Task: estimate the r2SCAN result for a (101) slab of YRh4ZnIn2 (P4/mmm) (a half layer of YZn termination above Rh).
Answer: tensile surface stress τ averaged over in-plane directions 1.1 N/m

Q: What does r2SCAN give for Sc4CoNi2 (R-3m)?
A: The scandium 3d occupation number per atom is 1.9, the occupied Sc 3d band center relative to the Fermi level is -1.79 eV, the cobalt 3d occupation number per atom is 7.9, the occupied Co 3d band center relative to the Fermi level is -1.80 eV, the nickel 3d occupation number per atom is 8.8 and the occupied Ni 3d band center relative to the Fermi level is -2.23 eV.